Calculated properties

* AgV2Ga4 (I4/mmm): PET-OMAD-S (machine-learned potential) (remark: doubtful: the cell is unstable against strain in DFT) bulk modulus B_0 119 GPa
* Ca1 Ni2 O18 P4 V2 (#26): r²SCAN+U E_above_hull 46 meV per atom, ρ 3.32 g/cm³
* Ca1 Fe1 Mn1 P2 (#119): r²SCAN μ_0M 0.14 T, spin polarization ratio at the Fermi level 66 %
* Ba1 Pb2 Sn1 Te4 (#123): PBEsol calculated band-gap energy 0.54 eV
* As2 Ga1 Ti6 (#189): r²SCAN (remark: doubtful) e-ph resistivity at 300 K (I ∥ ab) 72.52 μΩ·cm, ρ_c (phonon-limited, 300 K) 19.18 μΩ·cm, λ 0.148, electron mean free path at 300 K 8.587 nm
* Pt3Cu2In (Cmmm), (010) surface, 18.1 Å film: HSE06 calculated band-gap energy 0.00 eV
* Al1 Ca2 Li1 Si2 (#26): r²SCAN bulk modulus B_0 54 GPa
* Sb1 Sc3 Te2 (#71): r²SCAN+rVV10 median-to-maximum ratio of the plasma frequencies along the three principal axes 0.93, flat-surface solar absorptance 59 %, LSPR quality factor −ε′/ε″ (λ = 350 nm) 0.00, optical reflectance for 350 nm light 35 %, reflectivity difference ΔR between polarisations at λ = 350 nm 3 points
* ordered Mg0.5Cd0.5Te (#8): PBEsol mean atomic volume 33.8 Å3/atom
* As1 Ba1 S2 (#5): r²SCAN+rVV10 shifted to the HSE06 gap refractive index in the long-wavelength limit 2.50, electronic contribution to the dielectric constant 6.25, index of refraction at 589 nm 2.74, long-wavelength birefringence 0.258, birefringence Δn at 589 nm 0.360, absorption threshold for vertical transitions at α = 1 μm⁻¹ 2.60 eV
* CaAg4Sn12 (Im-3): r²SCAN unscreened plasma frequency 3.03 eV, rms electron group velocity at E_F 4.81 ×10⁵ m/s, ρλ 28.1 ×10⁻¹⁶ Ω m²
* Ba2PrWO6 (C2/m): r²SCAN+U mean atomic volume 15.9 Å3/atom
* α-SnS (#62): HSE06 calculated lowest direct bandgap 1.48 eV, calculated band gap with SOC 1.16 eV, calculated SOC-corrected minimum direct gap 1.46 eV; vs measured: smallest direct gap = 1.3 eV (orthorhombic, bulk), band gap = 1.08 eV (orthorhombic, single crystal, 300 K, indirect, optical absorption)
* cubic BaO(100)/TiO2(112) (I4_1/amd): r²SCAN+rVV10 work per unit area to separate the interface into two free surfaces 0.63 J/m2, shortest interatomic distance across the interface 2.79 Å, interfacial dipole energy -1.91 eV
* γ2-AuZn3: r²SCAN interband contribution to ε_2 at 0.5 eV 102, interband contribution to ε_2 at 0.75 eV 59, interband contribution to ε_2 at 1 eV 30, interband contribution to ε_2 at 1.25 eV 26, interband contribution to ε_2 at 1.5 eV 31, interband contribution to ε_2 at 2 eV 36
* Ge4 Pt10 Rb1 (#123), treated as non-magnetic: r²SCAN mean atomic volume 23.1 Å3/atom
* Bi6 O15 P2 Zn1 (#5), O vacancy defect, 4c lattice site at (0.03, 0.23, 0.16) in reduced coordinates: DD-RSH-CAM (remark: further charges may be stable) transition level (2+/0) above E_v 3.47 eV, transition level (2+/0) below E_c 1.51 eV
* Ag5 In2 Sn1 (#139): r²SCAN (remark: elastically unstable) elastic stiffness constant C11 68.5 GPa, elastic stiffness constant C12 79.2 GPa, elastic stiffness constant C13 72.9 GPa, elastic stiffness constant C33 109 GPa, elastic stiffness constant C44 33.1 GPa, elastic stiffness constant C66 9.3 GPa
* Al3 Cs2 Cu1 F12 (#166): r²SCAN Al–F nearest-neighbor distance 1.76 Å, Cu–F nearest-neighbor distance 2.25 Å, Cs–F nearest-neighbor distance 3.01 Å
* Ba1 F6 Te1 (#43): r²SCAN shifted to the HSE06 gap refractive index n_a at 589 nm 1.61, index of refraction for b-polarized light (589 nm) 1.62, index of refraction along c at a wavelength of 589 nm 1.59
* Ag1 Cs1 H2 I4 (#23): r²SCAN+rVV10 calculated SOC-corrected minimum direct gap 3.19 eV
* C10 Hg1 Mn2 O10 (#2), biaxial ε_∥ = +1.5%, (010) plane: GW (G0W0@r²SCAN) calculated smallest valence-to-conduction band gap at the same k-point 4.560 eV
* In4 Li1 Pd2 Sr1 (#71): PBEsol Debye characteristic temperature from elastic data 197.5 K
* ordered HfAs0.5P0.5 (#160): r²SCAN density of states at the Fermi energy including spin-orbit interaction 0.11 per eV per atom